Calculated properties

compound	space group	system	method	remark	result
chalcopyrite-type NaPN$_{2}$	-	mobile holes (h⁺)	HSE06 + spin-orbit coupling	-	Seebeck coefficient at 600 K (doping 1e+18 per cm³) 850 μV/K; Seebeck coefficient at 600 K (doping 1e+19 per cm³) 652 μV/K; Seebeck coefficient at 600 K (doping 1e+20 per cm³) 454 μV/K; Seebeck coefficient at 600 K (doping 1e+21 per cm³) 257 μV/K
Cd$_{2}$ZnTe$_{2}$Se	Cmc2$_{1}$, no. 36	electron carriers	HSE06 + spin-orbit coupling	-	Seebeck coefficient at 600 K (doping 1e+18 per cm³) -305 μV/K; Seebeck coefficient at 600 K (doping 1e+19 per cm³) -132 μV/K
As$_{2}$Te$_{5}$	C2/m, no. 12	mobile holes (h⁺)	HSE06 + spin-orbit coupling	-	Seebeck coefficient at 600 K (doping 1e+18 per cm³) 13 μV/K; Seebeck coefficient at 600 K (doping 1e+19 per cm³) 26 μV/K; Seebeck coefficient at 600 K (doping 1e+20 per cm³) 87 μV/K; Seebeck coefficient at 600 K (doping 1e+21 per cm³) 56 μV/K
Li$_{5}$SbO$_{5}$	C2/m, no. 12	electron carriers	r²SCAN + spin-orbit coupling	-	Seebeck coefficient at 600 K (doping 1e+18 per cm³) -510 μV/K; Seebeck coefficient at 600 K (doping 1e+19 per cm³) -314 μV/K; Seebeck coefficient at 600 K (doping 1e+20 per cm³) -137 μV/K
CaAg$_{2}$MgF$_{6}$	P2$_{1}$/c, no. 14	mobile holes (h⁺)	r²SCAN + spin-orbit coupling	The holes are so heavy that they may hop rather than move in bands, which the calculation assumes	Seebeck coefficient at 600 K (doping 1e+18 per cm³) 886 μV/K; Seebeck coefficient at 600 K (doping 1e+19 per cm³) 688 μV/K; Seebeck coefficient at 600 K (doping 1e+20 per cm³) 490 μV/K; Seebeck coefficient at 600 K (doping 1e+21 per cm³) 292 μV/K
arsenopyrite-type RuAsS	-	electron carriers	HSE06 + spin-orbit coupling	-	Seebeck coefficient at 600 K (doping 1e+18 per cm³) -684 μV/K; Seebeck coefficient at 600 K (doping 1e+19 per cm³) -486 μV/K; Seebeck coefficient at 600 K (doping 1e+20 per cm³) -294 μV/K; Seebeck coefficient at 600 K (doping 1e+21 per cm³) -144 μV/K
C$_{2}$H$_{18}$N$_{8}$O$_{8}$P$_{2}$	P$\bar{1}$, no. 2	electron carriers	HSE06 + spin-orbit coupling	-	Seebeck coefficient at 600 K (doping 1e+18 per cm³) -586 μV/K; Seebeck coefficient at 600 K (doping 1e+19 per cm³) -390 μV/K; Seebeck coefficient at 600 K (doping 1e+20 per cm³) -207 μV/K; Seebeck coefficient at 600 K (doping 1e+21 per cm³) -84 μV/K
CuTaO3	R-3	holes	HSE06 + spin-orbit coupling	The holes are so heavy that they may hop rather than move in bands, which the calculation assumes	Seebeck coefficient at 600 K (doping 1e+18 per cm³) 893 μV/K; Seebeck coefficient at 600 K (doping 1e+19 per cm³) 695 μV/K; Seebeck coefficient at 600 K (doping 1e+20 per cm³) 496 μV/K; Seebeck coefficient at 600 K (doping 1e+21 per cm³) 298 μV/K
Zn3Al2S6	R3	holes	r²SCAN + spin-orbit coupling	-	Seebeck coefficient at 600 K (doping 1e+18 per cm³) 694 μV/K; Seebeck coefficient at 600 K (doping 1e+19 per cm³) 495 μV/K; Seebeck coefficient at 600 K (doping 1e+20 per cm³) 298 μV/K; Seebeck coefficient at 600 K (doping 1e+21 per cm³) 116 μV/K
CaMg$_{2}$Ga$_{2}$N$_{4}$	Cm, no. 8	mobile holes (h⁺)	r²SCAN + spin-orbit coupling	-	Seebeck coefficient at 600 K (doping 1e+18 per cm³) 807 μV/K; Seebeck coefficient at 600 K (doping 1e+19 per cm³) 608 μV/K; Seebeck coefficient at 600 K (doping 1e+20 per cm³) 410 μV/K; Seebeck coefficient at 600 K (doping 1e+21 per cm³) 214 μV/K
Ba$_{3}$MoO$_{6}$	P2$_{1}$/c, no. 14	mobile holes (h⁺)	HSE06 + spin-orbit coupling	The holes are so heavy that they may hop rather than move in bands, which the calculation assumes	Seebeck coefficient at 600 K (doping 1e+18 per cm³) 801 μV/K; Seebeck coefficient at 600 K (doping 1e+19 per cm³) 603 μV/K; Seebeck coefficient at 600 K (doping 1e+20 per cm³) 404 μV/K; Seebeck coefficient at 600 K (doping 1e+21 per cm³) 205 μV/K
Mg$_{2}$ScO$_{2}$(BO$_{3}$)	Pbam, no. 55	electron carriers	HSE06 + spin-orbit coupling	-	Seebeck coefficient at 600 K (doping 1e+18 per cm³) -718 μV/K; Seebeck coefficient at 600 K (doping 1e+19 per cm³) -520 μV/K; Seebeck coefficient at 600 K (doping 1e+20 per cm³) -324 μV/K; Seebeck coefficient at 600 K (doping 1e+21 per cm³) -145 μV/K
ordered Hg$_{0.5}$Cd$_{0.5}$S	Pna2$_{1}$, no. 33	mobile holes (h⁺)	r²SCAN + spin-orbit coupling	The undoped crystal's own electrons and holes change the coefficient by 10 μV/K or more up to 10¹⁹ per cm³ at 900 K, and the second set's often at heavier doping and lower temperature too. Those values hang on the gap, and on giving electrons and holes the same relaxation time. r2SCAN usually makes a gap too narrow. HSE06 gives these bands a gap of 1.33 eV	Seebeck coefficient at 600 K (doping 1e+18 per cm³) 659 μV/K; Seebeck coefficient at 600 K (doping 1e+19 per cm³) 466 μV/K; Seebeck coefficient at 600 K (doping 1e+20 per cm³) 273 μV/K; Seebeck coefficient at 600 K (doping 1e+21 per cm³) 109 μV/K
Mg4HgS5	R3m	electrons	r²SCAN + spin-orbit coupling	-	Seebeck coefficient at 600 K (doping 1e+18 per cm³) -436 μV/K; Seebeck coefficient at 600 K (doping 1e+19 per cm³) -243 μV/K; Seebeck coefficient at 600 K (doping 1e+20 per cm³) -77 μV/K
CsLiSO4	Pnma	electrons	r²SCAN + spin-orbit coupling	-	Seebeck coefficient at 600 K (doping 1e+18 per cm³) -500 μV/K; Seebeck coefficient at 600 K (doping 1e+19 per cm³) -304 μV/K; Seebeck coefficient at 600 K (doping 1e+20 per cm³) -128 μV/K
ordered CuInSe$_{0.5}$S$_{1.5}$	C2, no. 5	mobile holes (h⁺)	r²SCAN + spin-orbit coupling	The undoped crystal's own electrons and holes change the coefficient by 10 μV/K or more up to 10¹⁹ per cm³ at 600 K and up to 10²⁰ at 900 K, and the second set's often at heavier doping and lower temperature too. Those values, of which some even have their sign reversed, hang on the gap, and on giving electrons and holes the same relaxation time. r2SCAN usually makes a gap too narrow. HSE06 gives these bands a gap of 1.09 eV	Seebeck coefficient at 600 K (doping 1e+18 per cm³) -110 μV/K; Seebeck coefficient at 600 K (doping 1e+19 per cm³) 392 μV/K; Seebeck coefficient at 600 K (doping 1e+20 per cm³) 305 μV/K; Seebeck coefficient at 600 K (doping 1e+21 per cm³) 136 μV/K
ZnWO$_{4}$	C2/c, no. 15	mobile holes (h⁺)	r²SCAN + spin-orbit coupling	-	Seebeck coefficient at 600 K (doping 1e+18 per cm³) 715 μV/K; Seebeck coefficient at 600 K (doping 1e+19 per cm³) 517 μV/K; Seebeck coefficient at 600 K (doping 1e+20 per cm³) 321 μV/K; Seebeck coefficient at 600 K (doping 1e+21 per cm³) 142 μV/K
Sr2TeF2	I4/mmm	electrons	r²SCAN + spin-orbit coupling	-	Seebeck coefficient at 600 K (doping 1e+18 per cm³) -682 μV/K; Seebeck coefficient at 600 K (doping 1e+19 per cm³) -484 μV/K; Seebeck coefficient at 600 K (doping 1e+20 per cm³) -288 μV/K; Seebeck coefficient at 600 K (doping 1e+21 per cm³) -104 μV/K
Ba$_{2}$Sr(BO$_{3}$)$_{2}$	C2/m, no. 12	electron carriers	r²SCAN + spin-orbit coupling	-	Seebeck coefficient at 600 K (doping 1e+18 per cm³) -537 μV/K; Seebeck coefficient at 600 K (doping 1e+19 per cm³) -340 μV/K; Seebeck coefficient at 600 K (doping 1e+20 per cm³) -158 μV/K; Seebeck coefficient at 600 K (doping 1e+21 per cm³) -46 μV/K
ScSb3S6	P21/m	electrons	r²SCAN + spin-orbit coupling	The undoped crystal's own electrons and holes change the coefficient by 10 μV/K or more up to 10¹⁸ per cm³ at 900 K, and the second set's often at heavier doping and lower temperature too. Those values hang on the gap, and on giving electrons and holes the same relaxation time. r2SCAN usually makes a gap too narrow. HSE06 gives these bands a gap of 1.38 eV	Seebeck coefficient at 600 K (doping 1e+18 per cm³) -575 μV/K; Seebeck coefficient at 600 K (doping 1e+19 per cm³) -377 μV/K; Seebeck coefficient at 600 K (doping 1e+20 per cm³) -183 μV/K; Seebeck coefficient at 600 K (doping 1e+21 per cm³) -44 μV/K
PtGe$_{2}$Te$_{2}$Se$_{2}$	C2/m, no. 12	mobile holes (h⁺)	r²SCAN + spin-orbit coupling	The undoped crystal's own electrons and holes change the coefficient by 10 μV/K or more up to 10¹⁸ per cm³ at 300 K, up to 10¹⁹ at 600 K and up to 10²⁰ at 900 K, and the second set's often at heavier doping and lower temperature too. Those values, of which some even have their sign reversed, hang on the gap, and on giving electrons and holes the same relaxation time. r2SCAN usually makes a gap too narrow. HSE06 gives these bands a gap of 0.40 eV	Seebeck coefficient at 600 K (doping 1e+18 per cm³) -24 μV/K; Seebeck coefficient at 600 K (doping 1e+19 per cm³) 133 μV/K; Seebeck coefficient at 600 K (doping 1e+20 per cm³) 206 μV/K; Seebeck coefficient at 600 K (doping 1e+21 per cm³) 68 μV/K
YNiSb	F$\bar{4}$3m, no. 216	electron carriers	HSE06 + spin-orbit coupling	-	Seebeck coefficient at 600 K (doping 1e+18 per cm³) -78 μV/K; Seebeck coefficient at 600 K (doping 1e+19 per cm³) -414 μV/K; Seebeck coefficient at 600 K (doping 1e+20 per cm³) -267 μV/K; Seebeck coefficient at 600 K (doping 1e+21 per cm³) -93 μV/K
wurtzite GaN	P6$_{3}$mc, no. 186	mobile holes (h⁺)	HSE06 + spin-orbit coupling	-	Seebeck coefficient at 600 K (doping 1e+18 per cm³) 709 μV/K; Seebeck coefficient at 600 K (doping 1e+19 per cm³) 511 μV/K; Seebeck coefficient at 600 K (doping 1e+20 per cm³) 315 μV/K; Seebeck coefficient at 600 K (doping 1e+21 per cm³) 136 μV/K
TmVO4	I41/amd	electrons	HSE06	-	Seebeck coefficient at 600 K (doping 1e+18 per cm³) -601 μV/K; Seebeck coefficient at 600 K (doping 1e+19 per cm³) -404 μV/K; Seebeck coefficient at 600 K (doping 1e+20 per cm³) -213 μV/K; Seebeck coefficient at 600 K (doping 1e+21 per cm³) -71 μV/K
LaBiF$_{6}$	Amm2, no. 38	electron carriers	r²SCAN + spin-orbit coupling	-	Seebeck coefficient at 600 K (doping 1e+18 per cm³) -682 μV/K; Seebeck coefficient at 600 K (doping 1e+19 per cm³) -484 μV/K; Seebeck coefficient at 600 K (doping 1e+20 per cm³) -288 μV/K; Seebeck coefficient at 600 K (doping 1e+21 per cm³) -116 μV/K
LaGaO$_{3}$	I4/mcm, no. 140	mobile holes (h⁺)	HSE06 + spin-orbit coupling	-	Seebeck coefficient at 600 K (doping 1e+18 per cm³) 786 μV/K; Seebeck coefficient at 600 K (doping 1e+19 per cm³) 589 μV/K; Seebeck coefficient at 600 K (doping 1e+20 per cm³) 398 μV/K; Seebeck coefficient at 600 K (doping 1e+21 per cm³) 237 μV/K
beta-quartz BeF$_{2}$	-	electron carriers	r²SCAN + spin-orbit coupling	-	Seebeck coefficient at 600 K (doping 1e+18 per cm³) -532 μV/K; Seebeck coefficient at 600 K (doping 1e+19 per cm³) -335 μV/K; Seebeck coefficient at 600 K (doping 1e+20 per cm³) -152 μV/K
SrTi$_{2}$O$_{5}$	Cmcm, no. 63	electron carriers	HSE06 + spin-orbit coupling	-	Seebeck coefficient at 600 K (doping 1e+18 per cm³) -713 μV/K; Seebeck coefficient at 600 K (doping 1e+19 per cm³) -515 μV/K; Seebeck coefficient at 600 K (doping 1e+20 per cm³) -318 μV/K; Seebeck coefficient at 600 K (doping 1e+21 per cm³) -135 μV/K
BeSiSb$_{2}$	I$\bar{4}$2d, no. 122	electron carriers	r²SCAN + spin-orbit coupling	The undoped crystal's own electrons and holes change the coefficient by 10 μV/K or more up to 10¹⁸ per cm³ at 600 K and up to 10¹⁹ at 900 K, and the second set's often at heavier doping and lower temperature too. Those values, of which some even have their sign reversed, hang on the gap, and on giving electrons and holes the same relaxation time. r2SCAN usually makes a gap too narrow. HSE06 gives these bands a gap of 0.73 eV	Seebeck coefficient at 600 K (doping 1e+18 per cm³) -339 μV/K; Seebeck coefficient at 600 K (doping 1e+19 per cm³) -332 μV/K; Seebeck coefficient at 600 K (doping 1e+20 per cm³) -164 μV/K; Seebeck coefficient at 600 K (doping 1e+21 per cm³) -70 μV/K
ScCuGe	P$\bar{6}$2m, no. 189	mobile holes (h⁺)	r²SCAN + spin-orbit coupling	The undoped crystal's own electrons and holes change the coefficient by 10 μV/K or more up to 10²¹ per cm³ at 300 K, up to 10²¹ at 600 K and up to 10²¹ at 900 K, and the second set's often at heavier doping and lower temperature too. Those values, of which some even have their sign reversed, hang on the overlap, and on giving electrons and holes the same relaxation time. r2SCAN can close a real gap. HSE06 gives these bands no gap	Seebeck coefficient at 600 K (doping 1e+18 per cm³) -15 μV/K; Seebeck coefficient at 600 K (doping 1e+19 per cm³) -15 μV/K; Seebeck coefficient at 600 K (doping 1e+20 per cm³) -15 μV/K; Seebeck coefficient at 600 K (doping 1e+21 per cm³) 7 μV/K
Ba$_{3}$SrTa$_{2}$O$_{9}$	P6$_{3}$/m, no. 176	electron carriers	HSE06 + spin-orbit coupling	-	Seebeck coefficient at 600 K (doping 1e+18 per cm³) -654 μV/K; Seebeck coefficient at 600 K (doping 1e+19 per cm³) -457 μV/K; Seebeck coefficient at 600 K (doping 1e+20 per cm³) -270 μV/K; Seebeck coefficient at 600 K (doping 1e+21 per cm³) -131 μV/K
Sr$_{2}$IrTaO$_{6}$	C2/m, no. 12	electron carriers	r²SCAN + spin-orbit coupling	-	Seebeck coefficient at 600 K (doping 1e+18 per cm³) -677 μV/K; Seebeck coefficient at 600 K (doping 1e+19 per cm³) -479 μV/K; Seebeck coefficient at 600 K (doping 1e+20 per cm³) -283 μV/K; Seebeck coefficient at 600 K (doping 1e+21 per cm³) -104 μV/K